With DFT-r2SCAN, we obtain for Ba2Ag3ZnIn4 (P-4m2, No. 115) a Re εr at 633 nm wavelength of -12 and an imaginary part of the dielectric constant at a wavelength of 633 nm of 15. Calculations on Ba4LaZr3O12 (Im-3m, No. 229) with DFT-r2SCAN yield a Re εr at 633 nm wavelength of 3.0 and an imaginary part of the dielectric constant at a wavelength of 633 nm of 0.13. With DFT-r2SCAN, we obtain for Pd2RhSi (Fmmm, No. 69) a Re εr at 633 nm wavelength of -1.9 and an imaginary part of the dielectric constant at a wavelength of 633 nm of 27. With DFT-r2SCAN, we obtain for ScRh4Zn3 (R-3m) a Re εr at 633 nm wavelength of 0.02 and an imaginary part of the dielectric constant at a wavelength of 633 nm of 17. With DFT-r2SCAN, we obtain for NiPd2B (Pmma, No. 51) a Re εr at 633 nm wavelength of -6.8 and an imaginary part of the dielectric constant at a wavelength of 633 nm of 21. Calculations on Sr2Ga2Ge3 (Cmcm, No. 63) with DFT-r2SCAN yield a Re εr at 633 nm wavelength of -0.98 and an imaginary part of the dielectric constant at a wavelength of 633 nm of 20. Calculations on Y3Pt4Ga2 (C2/m, No. 12) with DFT-r2SCAN yield a Re εr at 633 nm wavelength of -4.4 and an imaginary part of the dielectric constant at a wavelength of 633 nm of 13. Calculations on Hf2MnIr (P4/mmm, No. 123) with DFT-r2SCAN yield a Re εr at 633 nm wavelength of 15 and an imaginary part of the dielectric constant at a wavelength of 633 nm of 25. Calculations on Sc5Mg2Ag2Zn (P4/mbm) with DFT-r2SCAN yield a Re εr at 633 nm wavelength of -4.9 and an imaginary part of the dielectric constant at a wavelength of 633 nm of 16. Calculations on Mg4Rh2PdAg (R-3m) with DFT-r2SCAN yield a Re εr at 633 nm wavelength of -7.6 and an imaginary part of the dielectric constant at a wavelength of 633 nm of 15. With DFT-r2SCAN, we obtain for DyCd (Pm-3m, No. 221) a Re εr at 633 nm wavelength of 0.32 and an imaginary part of the dielectric constant at a wavelength of 633 nm of 17. Calculations on Rh2CrGa (Fm-3m) with DFT-r2SCAN yield a Re εr at 633 nm wavelength of -1.7 and an imaginary part of the dielectric constant at a wavelength of 633 nm of 31.